Calculated properties

formula & symmetry & system & theory & result \\
\hline
rhombohedral CInTa2 & R3m, #160 & - & PET-OMat-S (machine-learned potential) & lowest Γ-point phonon frequency excluding acoustic modes (imaginary reported as negative) 87.59 cm⁻¹ \\
D022 NbPd3 & - & biaxial ε∥ = -1%, (110) plane & PBEsol & lowest Γ-point phonon frequency excluding acoustic modes (imaginary reported as negative) 154.4 cm⁻¹ \\
tetragonal AlFe2Nb & P4/mmm, #123 & - & PBEsol & lowest Γ-point phonon frequency excluding acoustic modes (imaginary reported as negative) 161.4 cm⁻¹ \\
orthorhombic Ba3O7Sn2 & Cmmm, #65 & biaxial ε∥ = -1%, (001) plane & r2SCAN & lowest Γ-point phonon frequency excluding acoustic modes (imaginary reported as negative) 22.05 cm⁻¹; average high-frequency dielectric constant 4.121; isotropically averaged refractive index n(λ → ∞) 2.030 \\
orthorhombic Pd2W & Immm, #71 & biaxial ε∥ = +1%, (001) plane & EAM (force field) & lowest Γ-point phonon frequency excluding acoustic modes (imaginary reported as negative) 78.59 cm⁻¹ \\
Co2AuCu & P4/mmm & - & PBEsol & lowest Γ-point phonon frequency excluding acoustic modes (imaginary reported as negative) 111.1 cm⁻¹ \\
orthorhombic B2GaInP4 & Amm2, #38 & - & PBEsol & lowest Γ-point phonon frequency excluding acoustic modes (imaginary reported as negative) 56.33 cm⁻¹ \\
cubic SSnTe & F-43m, #216 & - & r2SCAN & lowest Γ-point phonon frequency excluding acoustic modes (imaginary reported as negative) 41.67 cm⁻¹ \\